Simulation summary

PrOBr (P4/nmm), V_O defect
functional: r²SCAN+rVV10 with HSE06 band edges
remark: further charges may be stable; 4f levels left out
transition level above valence band (+2/+1): 2.60 eV
transition level below conduction band (+2/+1): 2.93 eV
transition level above valence band (+1/0): 3.65 eV
transition level below conduction band (+1/0): 1.87 eV

TmOI (P4/nmm), N_O defect
functional: r²SCAN+rVV10 with HSE06 band edges
remark: further charges may be stable; 4f levels left out
transition level above valence band (0/-1): 0.82 eV
transition level below conduction band (0/-1): 3.45 eV

zinc-blende GeSi, Al_Ge defect
functional: HSE
transition level above valence band (0/-1): 0.03 eV

w-AlN, S_N-Si_Al
functional: PBE0
transition level above valence band (+2/+1): 4.57 eV
transition level above valence band (+1/0): 4.69 eV

AgBO₂ (Cc), Cd_Ag defect
functional: HSE
transition level above valence band (+1/-1): 1.46 eV
transition level below conduction band (+1/-1): 1.31 eV

AgGaTeS (I2₁2₁2₁), V_Te defect
functional: DD-RSH-CAM
remark: further charges may be stable
transition level above valence band (+2/0): 0.57 eV
transition level below conduction band (+2/0): 1.31 eV
transition level above valence band (0/-2): 1.31 eV
transition level below conduction band (0/-2): 0.57 eV

BaZn₂(AsO₄)₂ (P2₁/c), N_O defect, on the 4e position, fractional coordinates 0.24, 0.08, 0.82
functional: r²SCAN with HSE06 band edges
transition level above valence band (+1/0): 1.04 eV
transition level below conduction band (+1/0): 4.16 eV
transition level above valence band (0/-1): 2.81 eV
transition level below conduction band (0/-1): 2.38 eV

chalcopyrite AgInTe₂, V_In defect
functional: r²SCAN+rVV10 with HSE06 band edges
remark: further charges may be stable
transition level above valence band (0/-1): 0.03 eV
transition level below conduction band (0/-1): 0.96 eV
transition level above valence band (-1/-3): 0.65 eV
transition level below conduction band (-1/-3): 0.34 eV

Mg3Si6P8 (P4332), S on P's site, site 24e at 0.11 0.14 0.38
functional: HSE
transition level above valence band (+1/-1): 2.03 eV
transition level below conduction band (+1/-1): 0.65 eV

indium gallium nitride (In₃GaN₄) (Cm), N_In defect, 2a (0, 0, 0)
functional: HSE
remark: further charges may be stable
transition level above valence band (+2/+1): 1.00 eV
transition level below conduction band (+2/+1): 0.02 eV

Zn₄TeSe₃ (P4̄3m), V_Te defect
functional: DD-RSH-CAM
remark: further charges may be stable
transition level above valence band (+2/0): 1.26 eV
transition level below conduction band (+2/0): 1.35 eV
transition level above valence band (0/-1): 2.39 eV
transition level below conduction band (0/-1): 0.21 eV
transition level above valence band (-1/-2): 2.46 eV
transition level below conduction band (-1/-2): 0.15 eV

quartz-type BAsO₄, F_O defect, 6c lattice site at (0.08, 0.69, 0.78) in reduced coordinates
functional: r²SCAN with HSE06 band edges
transition level above valence band (+1/-1): 3.88 eV
transition level below conduction band (+1/-1): 2.68 eV

amorphous WO₃, holes trapped by the film itself, arithmetic mean over sites
functional: HSE
remark: this method failed its lab check; a learned potential made the glass
transition level above valence band (+2/+1): 1.96 eV
transition level below conduction band (+2/+1): 1.80 eV
transition level above valence band (+1/0): 0.99 eV
transition level below conduction band (+1/0): 2.78 eV
transition level above valence band (+2/0): 1.47 eV
transition level below conduction band (+2/0): 2.29 eV

Sr₂(NO₃)(OH)₃ (P6̄2m), Srᵢ defect
functional: HSE
remark: further charges may be stable
transition level above valence band (+2/+1): 2.34 eV
transition level below conduction band (+2/+1): 2.40 eV

fluoborite (Mg₃(BO₃)F₃), V_O defect
functional: HSE
remark: further charges may be stable
transition level above valence band (-1/-2): 6.93 eV
transition level below conduction band (-1/-2): 0.66 eV

La₃ONS₂ (C2/m), Mg_La defect, on the 4i (0.2, 0, 0.67) site
functional: HSE
transition level above valence band (0/-1): 0.78 eV
transition level below conduction band (0/-1): 2.15 eV

Sr2GaNbO6 (I4/m), interstitial H
functional: HSE
transition level above valence band (+1/-1): 3.94 eV
transition level below conduction band (+1/-1): 1.02 eV

BiPO4 (P21/m), Pb on Bi's site
functional: DD-RSH-CAM
remark: further charges may be stable
transition level above valence band (+1/-1): 1.77 eV
transition level below conduction band (+1/-1): 4.79 eV

barium calcium uranium oxide (Ba₂CaUO₆) (C2/m), Ca_U defect
functional: r²SCAN with HSE06 band edges
transition level above valence band (-1/-2): 1.83 eV
transition level below conduction band (-1/-2): 2.28 eV
transition level above valence band (-2/-3): 2.02 eV
transition level below conduction band (-2/-3): 2.09 eV
transition level above valence band (-3/-4): 2.18 eV
transition level below conduction band (-3/-4): 1.93 eV

CdGaAsS (R3m), V_S defect
functional: r²SCAN with HSE06 band edges
transition level above valence band (+2/0): 0.31 eV
transition level below conduction band (+2/0): 1.08 eV

MgTeO₄ (P2/c), F_O defect, Wyckoff site 4g, x = 0.24, y = 0.12, z = 0.59
functional: HSE
remark: further charges may be stable
transition level above valence band (+1/-1): 2.74 eV
transition level below conduction band (+1/-1): 0.88 eV

kesterite Cu₂BeSnSe₄, vanadium at the Sn position
functional: HSE
transition level above valence band (0/-1): 0.16 eV
transition level below conduction band (0/-1): 1.04 eV

copper magnesium gallium sulfide (CuMg₂GaS₄) (I4̄2m), V_Ga defect
functional: HSE
transition level above valence band (-2/-3): 2.05 eV
transition level below conduction band (-2/-3): 0.91 eV

AlSiP₃ (Pnma), V_P defect, Wyckoff 8d, x = 0.11, y = 0.06, z = 0.61
functional: DD-RSH-CAM
transition level above valence band (+1/0): 0.48 eV
transition level below conduction band (+1/0): 0.31 eV
transition level above valence band (0/-1): 0.78 eV
transition level below conduction band (0/-1): 0.01 eV